Simulation summary

1. VNi4Pd3 (I4/mmm): DFT-r2SCAN mass density 10.1 g/cm³
2. Pt2NiCu9 (P-3m1), Pd substituting for Pt, 1 in 6: DFT-PBEsol substitutional energy 0.14 eV
3. CuAg3Zn4 (P4/mmm): DFT-r2SCAN Cu 3d contribution to N(EF) in states per eV per Cu atom 0.062, Ag 4d contribution to N(EF) in states per eV per Ag atom 0.034, Zn 3d contribution to N(EF) in states per eV per Zn atom 0.005
4. CrTiCN (P4mm): DFT-PBEsol net spin moment 0.42 μB/atom
5. Co16Ni13 (I-43m): DFT-r2SCAN average volume per atom 10.8 Å³ per atom
6. Sc3Ru2Co (Cmmm): DFT-HSE06 (remark: doubtful: it includes the strain energy of another functional's geometry) E_f -0.55 eV/atom
7. Fe(SeO4)Cl (P4/nmm): r2SCAN+U energy above hull (E_hull) 20 meV atom⁻¹, mass density 3.74 g/cm³
8. NaAs4O6Br (Pnma): r2SCAN+rVV10 energy of exfoliation 30.7 meV Å⁻², E_exf 54 meV atom⁻¹, monolayer IP 6.69 eV, single-layer electron affinity 2.91 eV
9. Ta3AuC2 (P63/mmc): DFT-r2SCAN DOS(EF) 0.30 per eV per atom
10. BaIrSiO6 (P312), -1% uniaxial strain along [11-20]: r2SCAN+rVV10 N(E) within ~0.2 eV of EF 0.202 states/eV per atom, spin polarisation of the electronic states near the Fermi level 64.20 %, maximum spin magnetic moment on a single atom 1.254 μB, energy difference ΔE with respect to the unstrained lattice 0.660 meV atom⁻¹, σ (uniaxial, tension positive) -1.532 GPa
11. KAuS (Cmcm): r2SCAN0 calculated min. direct gap 4.216 eV
12. CaCuSn3 (Cmmm), 119Sn Mössbauer spectroscopy: DFT-r2SCAN mean IS (vs. CaSnO3 or SnO2) 2.04 mm/s